| Crystal | Symmetry | Functional | Result |
|---|---|---|---|
| CsNaCrF6 | F-43m | r2SCAN+U | volume of the unit cell 612.7 Å³; number of atoms in the cell 36; volume per atom 17.02 Å³ |
| KGeON | Pca21 | r2SCAN | cell volume 242.6 Å³; number of formula units Z 4 |
| Li | Fm-3m | PBEsol | volume of the unit cell 80.20 Å³; number of atoms in the cell 4 |
| TiNbMoRu | F-43m | PBE | cell volume V 251.8 Å³; number of atoms in the cell 16 |
| SnSi4Ge11 | Pm | LDA | cell volume V 348.9 Å³; number of atoms in the cell 16; volume per atom 21.81 Å³ |
| Ac4SiGeI4 | P2/m | rev-vdW-DF2 | unit cell volume 406.7 Å³; number of formula units Z 1 |
| Sn5PbC4Ge2 | P1 | HSE06 | conventional cell volume (12 atoms) 238.3 Å³ |
| MgZrPdZn | F-43m | vdW-DF-cx | conventional cell volume (Z = 4) 272.8 Å³; volume per atom 17.05 Å³ |
| HfZr3S8 | P-4m2 | MACE-MPA-0 (machine-learned potential) | unit cell volume 251.1 Å³; number of formula units Z 1 |
| HfTaN2 | P-3m1 | PBEsol | unit-cell volume 44.71 Å³; number of atoms in the cell 4 |
| Cs5Pb6O9 | C2/m | r2SCAN | conventional cell volume 1153 Å³; number of atoms in the cell 40 |
| rock-salt bismuth monoselenide | - | PET-MAD-S 1.6 (machine-learned potential) | conventional cell volume (Z = 4) 230.8 Å³; volume per atom 28.85 Å³ |